First-principles data

According to r²SCAN, SrTi$_{5}$O$_{11}$ [Pnma, no. 62] has a density of 4.05 g/cm³, an energy above competing phases of 5 meV/atom and a cohesive energy of 6.68 eV/atom.
At the r²SCAN level, MgGaAlTe$_{3}$Se [P1, no. 1] shows a band edge's slope at 300 K (conduction edge at a fixed lattice) of -0.24 meV/K, a band edge's zero point shift (conduction edge at a fixed lattice) of -38 meV and a band edge's shift at 300 K (conduction edge at a fixed lattice) of -89 meV.
At the r²SCANh level, ordered Sr$_{2}$Ag$_{3}$Hg$_{0.5}$Cd$_{0.5}$As$_{3}$O$_{12}$ [P$\bar{1}$, no. 2] shows a calculated band gap with spin-orbit coupling of 2.17 eV, a density of 5.82 g/cm³ and an energy above competing phases of 31 meV/atom.
According to GGA-PBEsol, Sn$_{4}$Pb$_{3}$GeSe$_{2}$Te$_{6}$ [Pm, no. 6] has a formation energy of -0.32 eV per atom.
At the r²SCAN level, a (11$\bar{2}$0)-oriented GdCuO$_{2}$ surface [R$\bar{3}$m, no. 166] (film 3.6 angstroms in thickness) shows a surface energy of 0.86 J/m².
According to HSE06 + SOC, holes in Ba2ZrS4 [I4/mmm] has a highest power factor over relaxation time (300 K) of 16 ×10¹⁰ W/(m K² s), a highest power factor over relaxation time (600 K) of 36 ×10¹⁰ W/(m K² s) and a highest power factor over relaxation time (900 K) of 50 ×10¹⁰ W/(m K² s).
At the r²SCAN level, Nb$_{12}$PtSn$_{3}$ [Pmmm, no. 47] shows a states at the Fermi level of 1.06 per eV per atom.
At the r²SCAN level, Hf on Si's site next to N on O's site in alpha-quartz SiO2 [P3221] (remark: Hf_Si–N_O(+3) may not be converged) shows a transition level above valence band (+3/+2) of -0.70 eV.
At the r²SCAN level, WO$_{3}$ [P$\bar{4}$2$_{1}$m, no. 113] (-2.4% [001] uniaxial strain, lateral dimensions fixed) shows a calculated smallest direct gap of 1.721 eV. When unstrained WO3 (P21/c) is measured, the smallest direct gap is 3.5 eV (direct optical gap, photoelectrochemical).
According to r²SCAN, TiCrPd$_{6}$ [P4/mmm, no. 123] (remark: metallic, and in good metals electrons carry most of the heat) has a bulk over shear modulus of 2.68, a longitudinal sound speed of 5.03 km/s, a transverse sound speed of 2.51 km/s, a mean sound speed of 2.82 km/s, a Debye temperature of 341 K and a minimum lattice thermal conductivity of 0.93 W/(m K).
At the HSE06 + SOC level, conduction-band electrons in SrHfV$_{2}$O$_{8}$ [C2/m, no. 12] shows a Seebeck coefficient at 300 K (doping 1e+18 per cm³) of -536 μV/K, a Seebeck coefficient at 300 K (doping 1e+19 per cm³) of -340 μV/K, a Seebeck coefficient at 300 K (doping 1e+20 per cm³) of -160 μV/K and a Seebeck coefficient at 300 K (doping 1e+21 per cm³) of -36 μV/K.
At the HISS+SOC level, a (11$\bar{2}$0)-oriented ULa$_{2}$O$_{6}$ surface [P$\bar{3}$m1, no. 164] (film 5.9 angstroms in thickness) shows a surface electron affinity of 2.67 eV.